First-principles data

## AgGaS2 (Amm2, orthorhombic)
DFT (PBEsol) results
E − E(I-42d ordering): 129.8 meV atom⁻¹